## OsTe2 in Pa-3
r2SCAN+rVV10 results
unit cell volume (Z = 4): 264.5 Å³
volume per atom: 22.04 Å³

## LaBS3O12 in C2/c
DFT (r2SCAN) results
unit cell volume: 1837 Å³
number of atoms in the cell: 136
volume per atom: 13.51 Å³

## TbScO₃ in Pnma, no. 62
r2SCANh results
unit cell volume: 245.0 Å³
number of formula units Z: 4

## PdSe₂O₅ in C2/c, no. 15
DFT (LDA) results
unit cell volume: 414.1 Å³
number of atoms in the cell: 32